Simulation summary

| crystal | symmetry | theory | remark | magnetic moment [μB per formula unit] |
|---|---|---|---|---|
| orthorhombic InGa2N3 | Imm2 | r²SCAN+rVV10 | - | 0.00 |
| rhombohedral Re3ON | R-3m | DFT-r2SCAN | - | 0.00 |
| orthorhombic vanadium(III) oxychloride (VOCl) | Pmmn | DFT-HSE06 | in its own antiferromagnetic order | 0.00 |
| cubic beryllium oxide (BeO) | Fm-3m | DFT-HSE06 | - | 0.00 |
| monoclinic Ti2MnSe3S3 | Cm | r²SCAN+rVV10 | another spin order may be lower | 3.02 |
| rhombohedral InAl4P5 | R3m | DFT-r2SCAN | - | 0.00 |
| monoclinic InAsSe | Pm | r²SCAN+rVV10 | - | 0.00 |
| triclinic Ag7Cd4InGe4S16 | P1 | DFT-r2SCAN | - | 0.00 |